DFT results

| Compound | Space group | lab value | Theory | Remark | Result |
|---|---|---|---|---|---|
| Al3PSb2 | Imm2 | - | DFT (PBEsol) | without LO-TO splitting | top optical phonon 410 cm-1 |
| NaSi3BO8 | P-1 | - | HSE06 hybrid DFT | - | theoretical least direct gap 7.28 eV |
| NiAs-type titanium monoselenide | - | - | DFT (PBE) | - | bulk modulus 113 GPa |
| Ca2MgCu3 | P63/mmc | - | DFT (PBEsol) | - | density 4.35 g/cm³; states at Fermi level 0.65 per eV per atom |
| Li2InO2F | Pmmn | - | r2SCAN meta-GGA | - | density 4.87 g/cm³; energy above competing phases 32 meV/atom; cohesive energy 4.34 eV/atom |
| LiFeAs | P4/nmm | - | r2SCAN meta-GGA | - | density 4.84 g/cm³; cohesive energy 3.53 eV/atom; states at Fermi level 0.08 per eV per atom |
| strontium manganese iodide SrMnI4 | I41/a | - | a test of r2SCAN+U+rVV10's magnetic order (no splitting calculated) | - | mean altermagnetic splitting in HSE06 0.000 eV |
| 4H-BaMnO3 | P63/mmc | BaMnO3 (β, hexagonal, P63/mmc): density = 6.07 g/cm³ (pycnometry) | r2SCAN meta-GGA | - | density 6.31 g/cm³; energy above competing phases 13 meV/atom; cohesive energy 5.36 eV/atom |
| copper zirconium sulfide Cu2ZrS4 | P-3m1 | - | r2SCAN meta-GGA | - | density 4.39 g/cm³; energy above competing phases 29 meV/atom; cohesive energy 4.52 eV/atom; states at Fermi level 0.33 per eV per atom |
| ZrSnO3 | Pnma | - | r2SCAN+rVV10 | - | net moment 0.00 μB/atom |
| Ge, doped with 10^20.05 cm⁻³ Ga, grown at 700 °C | - | - | HSE (25% exact exchange in Si, 33% in Ge) defect energies in mass action | in holes, at the solubility limit | log10 of the doping limit per cm³ 20.56 |
| B2PN | Cm | - | GFN1-xTB (tight binding) | - | volume 8.9 Å³/atom |